Computed values

Zn2MgAs2 [P-3m1, no. 164]
functional: DFT-r2SCAN
root-mean-square displacement of Mg along one axis at 298 K: 0.131 angstrom
root-mean-square displacement of Zn along one axis at 298 K: 0.113 angstrom
root-mean-square displacement of As along one axis at 298 K: 0.096 angstrom

IrNi8 [I4/mmm, no. 139]
functional: DFT-r2SCAN
root-mean-square displacement of Ni along one axis at 298 K: 0.065 angstrom
root-mean-square displacement of Ir along one axis at 298 K: 0.056 angstrom

CsCrCl3 [C2/c]
functional: r2SCAN+U+rVV10
root-mean-square displacement of Cs along one axis at 298 K: 0.166 angstrom
root-mean-square displacement of Cr along one axis at 298 K: 0.132 angstrom
root-mean-square displacement of Cl along one axis at 298 K: 0.145 angstrom

K3I2Br [P-3m1]
functional: r2SCAN+rVV10
root-mean-square displacement of K along one axis at 298 K: 0.177 angstrom
root-mean-square displacement of I along one axis at 298 K: 0.173 angstrom
root-mean-square displacement of Br along one axis at 298 K: 0.171 angstrom

Al4Sr3O9 [P-1, no. 2]
functional: DFT-r2SCAN
root-mean-square displacement of Sr along one axis at 298 K: 0.087 angstrom
root-mean-square displacement of Al along one axis at 298 K: 0.075 angstrom
root-mean-square displacement of O along one axis at 298 K: 0.096 angstrom

C6H6CuN2O4 [C2/c, no. 15]
functional: r2SCAN+rVV10
root-mean-square displacement of Cu along one axis at 298 K: 0.112 angstrom
root-mean-square displacement of C along one axis at 298 K: 0.134 angstrom
root-mean-square displacement of O along one axis at 298 K: 0.145 angstrom
root-mean-square displacement of N along one axis at 298 K: 0.125 angstrom
root-mean-square displacement of H along one axis at 298 K: 0.216 angstrom

V5Ge3 [P6_3/mcm, no. 193]
functional: DFT-r2SCAN
root-mean-square displacement of V along one axis at 298 K: 0.072 angstrom
root-mean-square displacement of Ge along one axis at 298 K: 0.066 angstrom

AlGeTe [R-3m, no. 166]
functional: r2SCAN+rVV10
root-mean-square displacement of Al along one axis at 298 K: 0.118 angstrom
root-mean-square displacement of Ge along one axis at 298 K: 0.111 angstrom
root-mean-square displacement of Te along one axis at 298 K: 0.116 angstrom